DFT results

hexagonal Ce₃Al [P6₃/mmc]
functional: vdW-DF2
ΔEf: -0.21 eV atom⁻¹
measured: formation enthalpy = -22 kcal/mol, or -0.239 eV/atom (298 K)

trigonal ZrMo₂Se₈ [P3̄m1]
functional: OFR2
remark: doubtful: it includes the strain energy of another functional's geometry
ΔEf: -0.33 eV atom⁻¹

triclinic ordered RbAsSe₁.₅S₀.₅ [P1]
functional: r²SCAN+rVV10
ΔEf: -0.70 eV atom⁻¹

Hf2ZrGeO8 [I-42m]
functional: r²SCAN+rVV10
ΔEf: -3.36 eV atom⁻¹

tetragonal LiBaScP₂ [I4̄m2]
functional: r²SCAN
ΔEf: -1.31 eV atom⁻¹

orthorhombic CrAg₅ [Cmmm]
functional: MACE-MPA-0 (machine-learned potential)
ΔEf: 0.17 eV atom⁻¹

tetragonal BiSbO₄ [I4₁/a]
functional: N12
remark: doubtful: it includes the strain energy of another functional's geometry
ΔEf: -1.35 eV atom⁻¹

MgSc3Ir2 [P4/mmm]
functional: r²SCAN
ΔEf: -0.81 eV atom⁻¹